Computed values

| Formula | Space group | System | Theory | Remark | Result |
|---|---|---|---|---|---|
| BiAs3O9 | Cc | (001) surface | r2SCAN | may be polar | surface energy 0.68 J/m² |
| Sn2Se3 (tin sesquiselenide) | Cc | - | r²SCAN+rVV10 | - | mean Bader basin volume (Sn) 23.8 Å³; mean Bader basin volume (Se) 36.3 Å³ |
| Au3Mn2Sb3 | P1 | - | r²SCAN+rVV10 | - | largest atomic moment 4.20 μB; magnetisation 0.00 T; size of the spin polarisation at Fermi level 1 %; lead of parallel spins over the best other order -76 meV per magnetic atom |
| SnCdPb4S6 | P-3m1 | - | r2SCAN | doubtful | electron effective mass 0.27 electron masses |
| LaNaTeS | R-3m | - | r²SCAN+rVV10 | - | energy above hull 26 meV/atom; cohesive energy 4.60 eV/atom; density 4.44 g/cm³; formation energy with spin-orbit coupling -1.862 eV/atom |
| SnAuBaTe3 | P2_1/m | - | r²SCAN+rVV10 | - | formation energy -0.76 eV per atom |
| IrCa3O6 | P2_1/c | - | r2SCAN | - | electron density of states mass 2.3 m_e; effective density of conduction states at 300 K 8.6e+19 per cm³; distance to the next conduction band of its spin 0.21 eV; hole mass 3.9 m_e; hole density of states mass 3.5 m_e; effective density of valence states at 300 K 1.6e+20 per cm³ |
| BiSnCa2N | P4/mmm | 119Sn Mössbauer resonance | r2SCAN | - | isomer shift against CaSnO3 or SnO2 (Sn) 2.59 mm/s; quadrupole splitting (Sn) 0.23 mm/s; field gradient Vzz (Sn) -2.78 ×10²¹ V/m²; field gradient's asymmetry (Sn) 0.00 |